r²SCAN predicts that CaPtGa2O5 (P1) has a unit-cell volume of 112.4 Å³, a number of formula units Z of 1 and a volume per atom of 12.49 Å³. r²SCAN predicts that tetragonal FePt<sub>5</sub>Ag<sub>2</sub> (I4/mmm, No. 139) has a cell volume of 246.9 Å³ and a number of formula units Z of 2. r2SCAN+D3(BJ)-ATM gives orthorhombic MoRu<sub>3</sub> (Pmmn, No. 59) a conventional cell volume of 111.2 Å³, a number of atoms in the cell of 8 and a volume per atom of 13.90 Å³. r²SCAN gives orthorhombic La<sub>2</sub>GeN (Cmcm, No. 63) a cell volume of 365.8 Å³, a number of formula units Z of 4 and a volume per atom of 22.86 Å³. r2SCAN+rVV10 gives tetragonal ZnInI<sub>3</sub> (P4<sub>2</sub>/nmc, No. 137) a unit cell volume (40 atoms) of 1450 Å³. GAM gives tetragonal LiK<sub>3</sub>S<sub>2</sub> (P-4m2, No. 115) a unit cell volume of 185.7 Å³, a number of formula units Z of 1 and a volume per atom of 30.96 Å³. r²SCAN predicts that orthorhombic Mo<sub>3</sub>B (Cmcm, No. 63) has a volume of the unit cell of 208.2 Å³, a number of atoms in the cell of 16 and a volume per atom of 13.01 Å³. SevenNet-l3i5 (machine-learned potential) gives orthorhombic ThOF<sub>2</sub> (Pmmn, No. 59) a volume of the conventional unit cell (Z = 2) of 102.7 Å³. DFT-LDA gives hexagonal CsYTe<sub>2</sub> (P6<sub>3</sub>/mmc, No. 194) a cell volume (Z = 2) of 290.0 Å³. r²SCAN gives monoclinic Mn<sub>2</sub>N (C2/m, No. 12) a cell volume V of 66.24 Å³ and a number of formula units Z of 2. r²SCAN gives trigonal Sc<sub>2</sub>ZrCo<sub>3</sub> (P-3m1, No. 164) a cell volume of 189.6 Å³ and a number of formula units Z of 2. optB86b-vdW predicts that hexagonal BaSe<sub>2</sub> (P6<sub>3</sub>/mmc, No. 194) has a volume of the conventional unit cell (Z = 2) of 234.3 Å³. r2SCAN+rVV10 gives RbKHg2As2 (P-3m1) a conventional cell volume of 180.8 Å³ and a number of atoms in the cell of 6. r²SCAN predicts that MgPbSeTe (R3m) has a cell volume (hexagonal axes) of 332.5 Å³, a number of atoms in the cell of 12 and a volume per atom of 27.71 Å³. GGA-PBEsol predicts that orthorhombic Au<sub>2</sub>Ag<sub>4</sub>InSn<sub>3</sub> (Amm2, No. 38) has a unit cell volume (20 atoms) of 407.2 Å³ and a volume per atom of 20.36 Å³. r²SCAN predicts that orthorhombic MgMnN<sub>2</sub> (Pnma, No. 62) has a cell volume (Z = 4) of 171.8 Å³. r²SCAN predicts that In3NAsSb (Cm) has a unit cell volume (24 atoms) of 609.1 Å³. MACE-MPA-0 (machine-learned potential) gives tetragonal Mn<sub>4</sub>Fe<sub>4</sub>Ni (I4/mmm, No. 139) a cell volume of 209.2 Å³ and a number of formula units Z of 2. r²SCAN predicts that cubic SrCaPb (F-43m, No. 216) has a unit cell volume of 479.6 Å³ and a number of atoms in the cell of 12. GGA-PBE gives cubic AlZrF<sub>6</sub> (Fm-3m, No. 225) a volume of the conventional unit cell of 497.9 Å³ and a number of atoms in the cell of 32. r²SCAN predicts that L12 ScAl<sub>3</sub> has a cell volume V of 68.23 Å³ and a number of atoms in the cell of 4. r2SCAN+rVV10 gives monoclinic Hf<sub>2</sub>TiS<sub>4</sub>Se<sub>2</sub> (Cm, No. 8) a unit cell volume (18 atoms) of 402.8 Å³. r2SCAN+rVV10 predicts that tetragonal CaAu<sub>2</sub>F<sub>12</sub> (P-4m2, No. 115) has a unit cell volume of 233.8 Å³ and a number of atoms in the cell of 15. r²SCAN gives hexagonal Mn<sub>4</sub>RhBi<sub>4</sub> (P6<sub>3</sub>/mmc, No. 194) a unit cell volume (Z = 2) of 404.3 Å³. GGA-PBEsol predicts that monoclinic ordered Si<sub>2.5</sub>Ge<sub>1.5</sub>C (Cm, No. 8) has a cell volume of 320.3 Å³, a number of atoms in the cell of 20 and a volume per atom of 16.01 Å³. DFT-LDA gives tetragonal CsRbF<sub>2</sub> (P4/mmm, No. 123) a cell volume of 78.10 Å³, a number of formula units Z of 1 and a volume per atom of 19.52 Å³. HSE gives TiCrP (P-62m) a cell volume (9 atoms) of 111.6 Å³. MACE-MPA-0 (machine-learned potential) gives tetragonal TiNb<sub>3</sub>Co<sub>8</sub> (P-4m2, No. 115) a unit cell volume (Z = 1) of 152.5 Å³. MACE-MPA-0 (machine-learned potential) gives tetragonal Ti<sub>5</sub>In<sub>11</sub> (P4mm, No. 99) a unit cell volume of 331.9 Å³ and a number of formula units Z of 1. DFT-LDA gives InSbV2O8 (P2) a volume of the conventional unit cell of 204.7 Å³ and a number of formula units Z of 1. r2SCAN+rVV10 predicts that Ag2SnTe3 (Imm2) has a volume of the conventional unit cell of 395.0 Å³ and a number of atoms in the cell of 12. GGA-PBEsol gives tetragonal IrAl<sub>2</sub> (I4/mmm, No. 139) a unit cell volume (Z = 2) of 84.84 Å³ and a volume per atom of 14.14 Å³.